1. fcc Rh(110)/monoclinic ZnAs₂(100) interface: r²SCAN+rVV10 shortest interfacial contact distance 2.41 angstrom, interfacial dipole 0.39 eV
2. C40 NbGe₂(101̄0)/orthorhombic LaYO₃(100) interface: r²SCAN+rVV10 shortest interfacial contact distance 1.95 angstrom, interfacial dipole 1.13 eV
3. CsCl-type HoHg(110)/cubic ErNiSb(110) interface: r²SCAN+rVV10 shortest interfacial contact distance 2.74 angstrom, interfacial dipole 0.16 eV
4. Pnma Cr3C2(001) on Fm-3m CaO(100): r²SCAN+rVV10 shortest interfacial contact distance 1.89 angstrom, interfacial dipole 3.53 eV
5. cubic ZrC(100)/chalcopyrite MgGeP₂(110) interface: r²SCAN+rVV10 shortest interfacial contact distance 1.81 angstrom, interfacial dipole -0.13 eV
6. face-centered cubic Ag(111)/rhombohedral InGaZnO₄(112̄0) interface: r²SCAN+rVV10 shortest interfacial contact distance 2.40 angstrom, interfacial dipole -0.205 eV
7. P63/mcm Zr5Si3(0001) on R-3m Bi2Te3(0001): r²SCAN+rVV10 shortest interfacial contact distance 2.88 angstrom
8. Fm-3m Pt(100) on Pm-3m RbHgF3(100): r²SCAN+rVV10 shortest interfacial contact distance 2.12 angstrom, interfacial dipole 0.439 eV
9. Pm-3m RuAl(110) on Pnma GeSe(100): r²SCAN+rVV10 shortest interfacial contact distance 2.36 angstrom, interfacial dipole 0.770 eV
10. Fm-3m Pd(110) on F-43m CdTe(110): r²SCAN+rVV10 shortest interfacial contact distance 2.60 angstrom, interfacial dipole 0.635 eV
11. tetragonal ZrAl₃(001)/tetragonal AlInP₂(001) [zincblende (100)] interface: r²SCAN+rVV10 shortest interfacial contact distance 2.81 angstrom, interfacial dipole -0.142 eV
12. hexagonal Ti(101̄1)/cubic BaSnO₃(110) interface, lattice match 3: r²SCAN+rVV10 shortest interfacial contact distance 1.94 angstrom, interfacial dipole -0.167 eV
13. bcc K(110)/tetragonal PbTiO₃(100) interface: r²SCAN+rVV10 shortest interfacial contact distance 2.62 angstrom, interfacial dipole -1.20 eV
14. C2/m BiSe2(100) on F-43m InP(110): r²SCAN+rVV10 shortest interfacial contact distance 2.61 angstrom
15. η′-Cu₆Sn₅(001)/pyrochlore Ca₂Ta₂O₇(110) interface: r²SCAN+rVV10 shortest interfacial contact distance 2.00 angstrom
16. tetragonal MoO₂(101)/cubic HfO₂(110) interface, lattice match 2: r²SCAN+rVV10 shortest interfacial contact distance 1.84 angstrom, interfacial dipole 0.689 eV